DFT results

Crystal, Space group, Theory, Magnetisation [T]
triclinic FMgMn5O9, "P1, no. 1", r2SCAN+U, 0.63